Computed values

crystal & symmetry & method & modulus of rigidity [GPa] & elastic modulus [GPa] & measured \\
\hline
tetragonal PbS (lead sulfide) & P4/ncc & r2SCAN+rVV10 & 16 & 44 & PbS (Fm-3m): Young's modulus = 70.2 GPa (300 K, from measured sound speeds, ultrasonic pulse-echo); PbS (cubic, Fm-3m): shear modulus = 33 GPa (polycrystal, 293 K, isotropic average from single-crystal data) \\